[DFT (r2SCAN)] 6H-Ba3EuRu2O9: spin polarisation of the current = 17 %
[r2SCAN+rVV10] LiTl3U2Se6 (C2/m, no. 12): spin polarisation of the current = 100 %
[DFT (r2SCAN)] Bi6Ti3RuO18 (P1, no. 1): spin polarisation of the current = 100 %
[DFT (r2SCAN)] Sc3CNS (P-3m1, no. 164): spin polarisation of the current = -18 %